Computed values

Formula & Symmetry & Case & Functional & Result \\
\hline
ScAl2CON & R-3m & - & r2SCAN meta-GGA & convex hull distance ΔE_hull 24 meV atom⁻¹; cohesive energy 6.22 eV atom⁻¹; density 3.51 g/cc \\
Ti-Ir-Zn compound TiIr2Zn & Fm-3m & - & r2SCAN meta-GGA & shear modulus μ 119 GPa; Young's modulus (Y) 308 GPa; Poisson's ratio σ 0.29; density 14.7 g/cc; modulus of hydrostatic compression 250 GPa; universal anisotropy factor AU 0.33 \\
magnesium platinum boride (Mg2Pt5B) & I4mm & - & PBEsol with spin–orbit coupling & electron–phonon mass-enhancement parameter λ 0.21; relative contribution of the three lowest phonon branches to λ 31 %; critical temperature for superconductivity 0.00 K; superconducting critical temperature Tc (anisotropic calculation) 0.00 K; electronic heat capacity coefficient renormalised by electron-phonon coupling 9.2 mJ/(K² mol of formula units); N(EF) for both spins 0.40 per eV per atom \\
Y-Sc-Cu-Ga compound YScCu2Ga2 & P-3m1 & - & r2SCAN meta-GGA & interband contribution to ε2 at 3 eV 7.8; interband contribution to ε2 at 5 eV 10 \\
CaFeO(AsO4) & P212121 & - & r²SCAN+U & Bader volume averaged over Ca sites 12.4 Å³; Bader volume averaged over Fe sites 7.8 Å³; Bader volume averaged over As sites 7.6 Å³; Bader volume averaged over O sites 14.6 Å³ \\
Zr-Zn compound Zr2Zn & I4/mcm & - & r2SCAN meta-GGA & average volume per atom 20.0 Å3/atom \\
hafnium palladium silicide (HfPdSi) & P-62m & - & DFT (PBEsol) & K0 181 GPa \\
ordered Na1.5Li0.5PaTe3 & C2/m & - & HSE06 hybrid DFT & calculated bandgap 2.25 eV \\
Zr-Rh-Ir compound Zr4RhIr & I422 & (101) surface, Zr termination above Rh & r2SCAN meta-GGA & vacuum work function 3.72 eV \\
barium cerium nitride (BaCeN2) & P63/mmc & - & HSE06 hybrid DFT & calculated smallest valence-to-conduction band separation at the same k-point 1.71 eV \\
nickel gallium sulfide (NiGaS2) & I212121 & at T = 600 K & r2SCAN meta-GGA & frequency at which the normalised accumulated lattice thermal conductivity reaches 50% 54 1/cm; frequency at which the normalised accumulated lattice thermal conductivity reaches 90% 120 1/cm \\
Mg-Zr-Au compound MgZr2Au & P4mm & - & r2SCAN meta-GGA & per-atom electron population of the occupied Zr(4d) states 3.1; centroid of the occupied Zr 4d PDOS (EF = 0) -1.56 eV; per-atom electron population of the occupied Au(5d) states 9.7; centroid of the occupied Au 5d PDOS (EF = 0) -5.25 eV \\
silver strontium oxide (Ag2SrO2) & C2/c & - & DFT (PBEsol) & static dielectric constant ε0 16.2 \\
BaGa(BO3)F2 & P63/m & Si at the B position, growth conditions giving the lowest defect formation energy & r²SCAN with HSE06 band edges & defect formation energy at the valence band maximum (q = +1) -3.00 eV; defect formation energy at the valence band maximum (q = -1) 9.08 eV \\
lanthanum yttrium aluminum oxide (LaY2AlO) & P4/mmm & - & r2SCAN meta-GGA & DOS(EF) 0.60 per eV per atom \\
Sb4O5Cl2 & P21/c & - & r²SCAN+rVV10 & valence-band density-of-states effective mass 0.60 m_e; effective density of states for holes at room temperature 1.2e+19 per cm³; energy offset between the first and second valence bands 0.46 eV \\